Computed values

formula  space group  system  functional  remark  result  observed
Ca2ScPt4Si3 (calcium scandium platinum silicide)  P-4m2  -  DFT-r2SCAN  -  magnitude of e²qQ/h at the Sc site 12.3 MHz; highest pure quadrupole resonance frequency of scandium 2.63 MHz  -
K3NpO6H2  Pccn  -  DFT-r2SCAN  -  energy above the hull (EAH) 0.0 meV per atom; cohesive energy E_c 4.50 eV atom⁻¹; crystallographic density D_x 4.18 g/cm³; formation energy per atom including spin-orbit coupling -2.136 eV atom⁻¹  -
Mg2TaN3  C2/m  interstitial Mg, in the growth that favours it most  r2SCAN with HSE06 band edges  further charges may be stable  formation energy at the VBM for charge state +2 0.85 eV; formation energy at the VBM for charge state +1 2.97 eV; formation energy at the VBM for charge state 0 5.10 eV  -
Ru2FeSn  Fm-3m  (100) surface, ending in FeSn over 2 Ru  DFT-r2SCAN  -  work function Φ 3.87 eV  -
K2Mn3O7 (potassium manganese oxide)  P-1  -  DFT-HSE06  -  magnitude of the largest Mn magnetic moment within atomic spheres 2.60 Bohr magnetons  -
Te2SO7(110) (Pmn2_1) with a NiAl(110) (Pm-3m) overlayer  -  -  r2SCAN+rVV10 with HSE06 band edges  this method failed a lab check: a barrier's change between two metals on one substrate  electron Schottky barrier 2.35 eV; hole Schottky barrier 2.47 eV  -
alpha-B  R-3m  under 10 GPa  DD-RSH-CAM  -  calculated bandgap energy 1.88 eV  B (phase not stated) at ambient pressure: band gap = 1.5 eV (0 K)
cubic CsPbF3  Pm-3m  -  DFT-r2SCAN  -  principal component of the electric field gradient at the cesium site 0.00 ×10²¹ V/m²; principal component of the electric field gradient at the lead site 0.00 ×10²¹ V/m²; principal component of the electric field gradient at the fluorine site 3.78 ×10²¹ V/m²; F quadrupolar asymmetry parameter η_Q 0.00  -
MgAg2In intermetallic  P6_3/mmc  -  DFT-r2SCAN  -  reflectivity at 450 nm 67 %; reflectivity at 550 nm 64 %; reflectivity at 633 nm 59 %; reflectivity at 650 nm 58 %  -
C22H16CoN14S2  P-1  -  r2SCAN+rVV10  -  B/G 2.41; longitudinal wave velocity 4.13 km/s; v_t 2.13 km/s; v_m 2.39 km/s; Debye temperature θ_D 326 K; κ_L,min 0.98 W/(m·K)  -
MnPt9Sn2  P4/mmm  -  DFT-r2SCAN  -  resistivity–mean free path product along the worst axis 22.8 ×10⁻¹⁶ Ω m²; spin polarization P of the electric current 26 %  -
CaY5 intermetallic  P-62m  -  DFT-r2SCAN  -  principal component of the electric field gradient at the calcium site 0.45 ×10²¹ V/m²; Ca quadrupolar asymmetry parameter η_Q 0.00; magnitude of e²qQ/h at the Ca site 0.447 MHz; highest pure quadrupole resonance frequency of calcium 0.096 MHz  -